Simulation summary

| formula | space group | system | functional | remark | surface energy σ [J m⁻²] |
|---|---|---|---|---|---|
| Ag1 In4 Sr1(100) surface | Cmcm | - | r²SCAN | - | 0.6 |
| Cu2 Mg1 Zn4(10-11) surface | R-3m | 10.8-Å-thick slab | GGA-PBEsol | doubtful: the cells may differ in a second way, such as a distortion that only some of them made, so their differences needn't come from the stated change | 1.0 |